Calculated properties

formula & symmetry & case & theory & remark & result \\
\hline
HfScZn4 & P63mc & - & DFT-PBEsol & - & lowest zone-centre optic mode frequency (negative when imaginary) 63.16 cm⁻¹ \\
Nb$_{2}$O$_{8}$Sr$_{3}$ & R$\bar{3}$m, rhombohedral & electrons & HSE06+SOC & - & Seebeck coefficient α for a doping density of 1e+18/cm³ at 900 K -536 uV/K; Seebeck coefficient α for a doping density of 1e+19/cm³ at 900 K -339 uV/K; Seebeck coefficient α for a doping density of 1e+20/cm³ at 900 K -160 uV/K \\
La$_{2}$Pt$_{6}$Sn & C2/m, monoclinic & - & DFT (r2SCAN) & - & atomic volume 20 Å3/atom \\
Sr6Mg23 & Fm-3m & - & DFT (r2SCAN) & - & rms atomic displacement of strontium per Cartesian direction at 298 K 0.125 Å; rms atomic displacement of magnesium per Cartesian direction at 298 K 0.125 Å \\
O$_{7}$Pt$_{2}$Sc$_{2}$ & Fd$\bar{3}$m, cubic & (331)-oriented surface & DFT (r2SCAN) & may be polar & surface energy 1.9 J m⁻² \\
CuPdS$_{3}$Sb & P2$_{1}$2$_{1}$2$_{1}$, orthorhombic & $\mathrm{Te_{Sb}}$ center & r²SCAN with HSE06 band edges & - & no. of unpaired electrons for defect charge +1 0.00; no. of unpaired electrons for defect charge 0 1; no. of unpaired electrons for defect charge -1 0.00 \\
Ir$_{2}$Mg$_{3}$P$_{2}$ & Cmcm, orthorhombic & - & DFT (r2SCAN) & - & product of resistivity and electron mean free path along the least favourable axis 66.7 ×10⁻¹⁶ Ω m² \\
Ag$_{2}$LiO$_{6}$Pd$_{3}$ & P2/m, monoclinic & - & DFT (LDA) & - & calculated band gap 0.0 eV \\
BBeFe & Cmcm, orthorhombic & - & PBEsol+DMFT at 600 K with a fixed double counting & - & smaller of the magnetic-ion shares of the valence and conduction band edge states in DMFT, taken as 0 when no gap exists or a wide band sets it 0.00 % \\
FH$_{3}$K$_{4}$ & Pm$\bar{3}$m, cubic & - & DFT (r2SCAN) & - & conduction-band density-of-states effective mass 0.53 m₀; effective DOS N$_{c}$ (T = 300 K) 9.6e+18 cm⁻³; E$_{CB2}$ − E$_{CB1}$ 0.53 eV; valence-band hole effective mass 1.9 m₀; valence band DOS mass 4.3 m₀; 300 K effective density of valence-band states N$_{V}$ 2.2e+20 cm⁻³ \\
OSnU & P4/nmm, tetragonal & - & DFT (r2SCAN) & - & μ_U 2.10 μ_B; μ_O -0.05 μ_B \\
AuBaMg & P$\bar{6}$m2, hexagonal & - & SG4 & - & average DOS within approximately ±0.2 eV of the Fermi level 0.639 states/eV per atom; Fermi velocity averaged over the Fermi surface 5.210 10⁵ m/s; Drude plasma energy ħω_p averaged over directions 4.246 eV; free-carrier plasma energy in the ab plane 4.624 eV; Drude plasma energy ħω_p along the c axis 3.365 eV; directionally averaged resistivity–mean free path product 16.90 10⁻¹⁶ Ω m² \\
P$_{2}$SSnTi$_{4}$ & P$\bar{6}$m2, hexagonal & - & DFT (r2SCAN) & - & nearest-neighbour Ti–P distance 2.39 Å; nearest-neighbour Ti–S distance 2.57 Å; nearest-neighbour Ti–Sn distance 2.91 Å \\
Ga$_{5}$Sb$_{3}$Ta$_{2}$Ti$_{2}$ & P2, monoclinic & - & r²SCAN+rVV10 & - & atomic volume 18 Å3/atom \\
AlTiO3 & P1 & - & r²SCAN+U & - & elastic stiffness C45 1.5 GPa; elastic stiffness C46 -31.1 GPa; elastic stiffness C56 1.7 GPa \\
SrLaGaO$_{4}$ (strontium lanthanum gallate) & I4mm, tetragonal & - & DFT (r2SCAN) & - & Kurtz–Perry effective second-harmonic generation coefficient d$_{KP}$ 1.78 pm/V; maximum SHG coefficient d for parallel pump and harmonic polarizations 1.89 pm/V; Miller's ratio 0.054 pm/V \\